We ran HSE06 on Cd₃HgS₃Se in No. 38 and found that its unit cell volume is 423.2 Å³ and its number of formula units Z is 2.

When HfMoTi₂N₄ in No. 99 is calculated with SevenNet-0 (machine-learned potential), the unit cell volume is 82.37 Å³ and the number of atoms in the cell is 8.

When CaZnGeSb₂ in No. 187 is calculated with LDA, the unit cell volume (10 atoms) is 274.3 Å³ and the volume per atom is 27.43 Å³.

When AuAlSe₂ in No. 12 is calculated with rMS-RPBEl, the unit cell volume (8 atoms) is 187.4 Å³ and the volume per atom is 23.42 Å³.

We ran r2SCAN+rVV10 on SrTl₅PbH in No. 129 and found that its unit cell volume (Z = 2) is 437.0 Å³ and its volume per atom is 27.31 Å³.

When chalcopyrite silver aluminum sulfide in No. 122 is calculated with rSCAN, the unit cell volume is 337.4 Å³, the number of formula units Z is 4 and the volume per atom is 21.09 Å³.

We ran r2SCAN on LaY5P2As4 in C2/m and found that its unit cell volume is 598.0 Å³ and its number of formula units Z is 2.

We ran PBEsol on Ba2ZnSeO6 in Fm-3m and found that its unit cell volume is 499.8 Å³ and its number of atoms in the cell is 40.

We ran BEEF-vdW on normal spinel magnesium aluminate and found that its unit cell volume is 547.7 Å³ and its number of atoms in the cell is 56.

When Li₅Pd₂ in No. 127 is calculated with r2SCAN+rVV10, the unit cell volume is 214.8 Å³ and the number of formula units Z is 2.

We ran AM05 on Hg4TeO7 in F-43m and found that its unit cell volume (Z = 4) is 842.1 Å³.

When Ca₈Mo₁₅O₂₈(AsO₄) in No. 5 is calculated with r2SCAN+U, the unit cell volume (Z = 2) is 1531 Å³ and the volume per atom is 13.67 Å³.

When cubic titanium trialuminide is calculated with PBEsol, the unit cell volume is 61.55 Å³ and the number of atoms in the cell is 4.

We ran r2SCAN+rVV10 on tin(IV) bromide in No. 215 and found that its unit cell volume is 177.3 Å³ and its number of atoms in the cell is 5.

We ran r2SCAN on TbMn₂Si₂ in No. 139 and found that its unit cell volume (Z = 2) is 166.8 Å³.

We ran PBE on B2 TiRu in No. 221 and found that its unit cell volume (Z = 1) is 29.26 Å³.